Computed values

r2SCAN+U gives sodium indium vanadium fluoride (Na2InVF6) [No. 1] an electron DOS effective mass of 21 m_e, a CB effective density of states at 300 K of 2.5e+21 cm^-3, a ΔE to next CB (same spin) of 1.46 eV, an E_CBM(opposite spin) − E_CBM of 1.26 eV, a hole eff. mass of 4.3 m_e and a density of states effective mass of holes of 4.4 m_e. r²SCAN gives manganese iron boride (MnFe3B3) [No. 62] an elastic shear modulus of 162 GPa and an E of 396 GPa. r2SCAN+rVV10 with HSE06 band edges gives P-3m1 Sc2C(0001) on P21/c As2Se3(010) (remark: this method failed a lab check: a barrier's change between two metals on one substrate) a Schottky barrier height for electrons of 0.936 eV and a Schottky barrier height for holes of 1.03 eV. r²SCAN predicts that SrIrSi3 [I4mm] has an elastic shear modulus of 57.1 GPa, an E of 147 GPa, a Poisson's ratio ν of 0.28, a D_calc of 6.63 g cm⁻³, a B of 112 GPa and a universal anisotropic index of 0.08. HSE predicts that Br2ClLi2Rb [No. 63] has a computed min. direct gap of 5.87 eV and a computed Eg^SOC of 5.73 eV. r2SCAN+rVV10 predicts that C22H26CdCl2N6O12 [P-1] has a formation energy of -0.2 eV atom⁻¹. HSE06 + spin-orbit coupling predicts that p-type carriers in double perovskite Ba2INaO6 has a Seebeck coefficient (1e+18 cm⁻³ doping, 900 K) of 862 μV K⁻¹, a Seebeck coefficient (1e+19 cm⁻³ doping, 900 K) of 663 μV K⁻¹, a Seebeck coefficient (1e+20 cm⁻³ doping, 900 K) of 465 μV K⁻¹ and a Seebeck coefficient (1e+21 cm⁻³ doping, 900 K) of 266 μV K⁻¹. r2SCAN+U gives barium molybdenum fluoride (BaMoF5) [No. 19] a modulus of the molybdenum nuclear quadrupole coupling e²Qq/h of 1.86 MHz and a highest nuclear quadrupole resonance frequency of molybdenum of 0.550 MHz. r²SCAN predicts that copper tungsten oxide (Cu2WO6) [No. 60] has a formation energy of -1.3 eV atom⁻¹. GGA-PBEsol predicts that ordered HgSe0.8Te0.2 [No. 160] (remark: without LO-TO splitting) has an ω_max(Γ) of 174 1/cm. r²SCAN gives intermetallic Pd3Ag2Au [No. 11] a real permittivity ε′ at 633 nm of -7.2 and an ε2 at 633 nm of 16. PET-OMAD-S (machine-learned potential) predicts that B2NP [No. 115] (at 2 GPa) has a frequency of the lowest Γ-point optical mode (negative values denote imaginary frequencies) of 397.4 1/cm, a lattice thermal conductivity at 300 K, averaged over x, y and z of 109.9 W/mK, a lattice thermal conductivity perpendicular to the c axis at 300 K of 109.5 W/mK, a lattice thermal conductivity κL along c at 300 K of 110.7 W/mK and an isotopically pure lattice thermal conductivity κ_pure at 300 K, averaged over x, y and z of 115.9 W/mK. r2SCAN shifted to the HSE06 gap + spin-orbit coupling predicts that Br2I3Na2Tl3 [No. 139] has a computed E_onset − Eg of 0.04 eV, an energy at which direct absorption first reaches 10 per micrometre of 3.23 eV, a direct absorption coefficient at 589 nm of 0.00 per μm and an ideal solar cell efficiency η (thickness L = 0.5 μm, direct absorption) of 10.7 %. HSE06 + spin-orbit coupling gives the In0.0625Ga0.9375As0.625P0.375/AlGaAs (Al content 12.5%) heterojunction, coherently strained to (001)-oriented GaAs a ΔEc (Al0.125Ga0.875As relative to In0.0625Ga0.9375As0.625P0.375) of -0.051 eV, a ΔEv (In0.0625Ga0.9375As0.625P0.375 relative to Al0.125Ga0.875As) of -0.055 eV, a computed energy gap of In0.0625Ga0.9375As0.625P0.375 of 1.545 eV and a computed energy gap of Al0.125Ga0.875As of 1.439 eV. r2SCAN+rVV10 with HSE06 band edges predicts that Ru(0001) on YF3(001) (β-YF3 structure) has a Schottky barrier height for electrons of 4.21 eV. r²SCAN gives intermetallic Rh8In [No. 139] a reflectance (λ = 450 nm) of 72 %, a reflectance (λ = 550 nm) of 74 %, a reflectance (λ = 633 nm) of 75 % and a reflectance (λ = 650 nm) of 76 %.